Simulation summary

TiCrIr2B2 in P-62m | r²SCAN | cell volume V: 203.2 Å³ | number of formula units Z: 3 | volume per atom: 11.29 Å³
rhombohedral In$_{4}$BPSb$_{4}$ in R3m | PBEsol | conventional cell volume (hexagonal axes, Z = 3): 898.4 Å³
tetragonal BaCuAgGe$_{2}$ in I$\bar{4}$m2 | r²SCAN | unit cell volume: 215.5 Å³ | number of formula units Z: 2
ZrMo in Pm-3m | optB88-vdW | unit cell volume: 37.09 Å³ | number of atoms in the cell: 2
tetragonal Hg$_{2}$SnSiP$_{4}$ in I$\bar{4}$ | r²SCAN | volume of the unit cell: 371.7 Å³ | number of atoms in the cell: 16
trigonal HfMn$_{2}$Pt$_{9}$ in P$\bar{3}$m1 | PBEsol | volume of the unit cell (12 atoms): 180.1 Å³ | volume per atom: 15.01 Å³
PbMg3SeTe3 in Pmm2 | HSE06 | conventional cell volume: 279.9 Å³ | number of atoms in the cell: 8
rhombohedral Al$_{5}$N$_{2}$P$_{3}$ in R3m | PBEsol | unit cell volume (hexagonal axes): 483.2 Å³ | number of formula units Z: 3
monoclinic Bi$_{4}$P$_{3}$Se in Pm | PET-OMat-S (machine-learned potential) | conventional cell volume (Z = 1): 217.6 Å³
trigonal GaBPSb in P3m1 | PBE | conventional cell volume: 79.06 Å³ | number of formula units Z: 1
trigonal SrLa$_{2}$NiS$_{2}$ in P$\bar{3}$m1 | r²SCAN | volume of the conventional unit cell: 158.5 Å³ | number of atoms in the cell: 6
tetragonal AgInAl$_{5}$ in P4/mmm | PET-MAD-S 1.6 (machine-learned potential) | unit cell volume: 132.8 Å³ | number of formula units Z: 1
D022 HfAl3 in I4/mmm | OFR2 | unit-cell volume (Z = 2): 134.7 Å³
rhombohedral Ga$_{3}$SbSe$_{3}$ in R3m | r²SCAN+rVV10 | unit cell volume (hexagonal axes, Z = 3): 535.9 Å³
Y2Pd6P3 in P-62m | r²SCAN | cell volume: 187.6 Å³ | number of formula units Z: 1 | volume per atom: 17.05 Å³
tetragonal TiNiCu in I4mm | EAM (force field) (remark: doubtful: it relaxed to a cell whose proportions differ from the given one's by over 8%) | conventional cell volume: 81.09 Å³ | number of formula units Z: 2